First-principles data

Formula; Symmetry; Theory; Volume of the conventional unit cell (4 atoms) [Å³]
wurtzite ZnS; P63mc; PET-OMat-S (machine-learned potential); 80.91